formula	symmetry	functional	electrons per atom (filled shells, Ni 3d)	band centre from the valence band top (filled shells, Ni 3d) [eV]	electrons per atom (filled shells, O 2p)	band centre from the valence band top (filled shells, O 2p) [eV]
Na2Ni3O5	P-1	r2SCAN+U	8.1	-3.17	5.1	-3.07